DFT results

[r2SCAN meta-GGA] tetragonal intermetallic DyZrSn (P4/nmm): unit-cell volume (6 atoms) = 156.9 Å³